First-principles data

CaLa12Co6 in Im-3
functional: r²SCAN
average Co spin magnetic moment within the atomic sphere: 0.82 μB

Zr2FeNiIr2Al2 in P-4m2
functional: r²SCAN
average Fe spin magnetic moment within the atomic sphere: 1.68 μB

FeRuV₁₄ in P4/mmm, tetragonal
functional: r²SCAN
average Fe spin magnetic moment within the atomic sphere: 1.42 μB

FeTa₈ in I4/mmm, tetragonal
functional: r²SCAN
average Fe spin magnetic moment within the atomic sphere: 1.80 μB

Ag₅Br₁₂Mn in C2/m, monoclinic
functional: r²SCAN
average Mn spin magnetic moment within the atomic sphere: 3.88 μB